Crystal & Symmetry & Case & Method & Remark & Result & measured \\
\hline
Pd$_2$AuCu & P4/mmm, #123 & - & r²SCAN & - & density ρ 13.37 g cm⁻³; average nearest-neighbor distance 2.650 Å; a 2.826 Å; length of lattice vector c 7.365 Å; average Pd-site bond length (12 nearest neighbors) 2.756 Å & - \\
SnP$_7$ & P2$_1$/c, #14 & - & r²SCAN & - & shear modulus G 22.8 GPa; elastic modulus 55.3 GPa; Poisson's ratio 0.21; density ρ 3.14 g cm⁻³; incompressibility K 28.9 GPa; A$_U$ 1.7 & - \\
CoNi$_3$ & I4/mmm, #139 & - & r²SCAN & - & saturation magnetisation μ_0M_s 1.12 T; spin polarization of the density of states at the Fermi level -69 % & Co0.25Ni0.75 (alloy, fcc, Fm-3m): saturation moment per atom = 0.876 μB (298 K) \\
BaNiRu$_2$O$_8$ & C2/m, #12 & - & r²SCAN & - & mean combined spin moment of each Ni atom and the polarization it induces 1.57 μ_B; mean combined spin moment of each Ru atom and the polarization it induces 1.77 μ_B & - \\
Ba$_2$SrAl$_2$As$_4$ & C2/m, #12 & n-type carriers & r2SCAN with spin–orbit coupling & The undoped crystal's own electrons and holes change the coefficient by 10 μV/K or more up to 10¹⁸ per cm³ at 600 K and up to 10¹⁹ at 900 K, and the second set's often at heavier doping and lower temperature too. Those values hang on the gap, and on giving electrons and holes the same relaxation time. r2SCAN usually makes a gap too narrow. HSE06 gives these bands a gap of 0.76 eV & peak τ-scaled power factor σS²/τ at room temperature under the constraint abs(S) ≥ 100 μV K⁻¹ 4.4 ×10¹⁰ W/(m K² s); peak τ-scaled power factor σS²/τ at 600 K under the constraint abs(S) ≥ 100 μV K⁻¹ 15 ×10¹⁰ W/(m K² s) & - \\
AcY$_2$Tl$_3$Te$_6$ & C2/m, #12 & - & SOGGA11-X & doubtful: it includes the strain energy of another functional's geometry & alloy formation enthalpy from the R$\bar{3}$m parent compounds AcTlTe$_2$ and YTlTe$_2$ 9.942 meV per atom & - \\
Ni$_2$FeSbO$_6$ & R3, #146 & - & r2SCAN+U & - & main component V$_{zz}$ of the EFG tensor at Fe 1.78 ×10²¹ V/m²; Fe quadrupolar asymmetry parameter η$_Q$ 0.00; main component V$_{zz}$ of the EFG tensor at Sb 1.99 ×10²¹ V/m²; Sb quadrupolar asymmetry parameter η$_Q$ 0.00; magnitude of the Sb quadrupole coupling constant 26.1 MHz; highest pure quadrupole resonance frequency of antimony 7.83 MHz & - \\
FeCSi & C2/m & - & MACE-MPA-0 (machine-learned potential) & not the ground state; doubtful: it relaxed to a cell whose proportions differ from the given one's by over 8% & modulus of rigidity (Hill average) 50.96 GPa; VRH Young's modulus 133.2 GPa; Poisson's ratio (Hill) 0.307; longitudinal sound speed in the polycrystalline material 5.660 km s⁻¹; polycrystalline transverse sound velocity 2.988 km s⁻¹; Debye temperature from elastic constants 472.9 K & - \\
C$_{12}$H$_8$ClFN$_4$O$_7$ & P$\bar{1}$, #2 & - & r2SCAN+rVV10 & - & E_above_hull 522 meV per atom; cohesive energy (E$_{coh}$) 4.85 eV atom⁻¹; density ρ 1.83 g cm⁻³ & - \\
Ba$_2$Zn$_4$AlSi$_3$ & P$\bar{4}$m2, #115 & - & r²SCAN & - & nearest-neighbour Zn–Si distance 2.57 Å; nearest-neighbour Zn–Al distance 2.63 Å; nearest-neighbour Ba–Si distance 3.34 Å & - \\
Nb$_4$SnC$_2$ & Cmcm, #63 & element: Nb & r2SCAN, harmonic & - & 1D u$_{rms}$(Nb) at 298 K (r2SCAN) 0.064 Å & - \\
YB & R$\bar{3}$m, #166 & - & r2SCAN+rVV10 & - & shortest B–B bond length 1.93 Å; nearest-neighbour Y–B distance 2.68 Å & - \\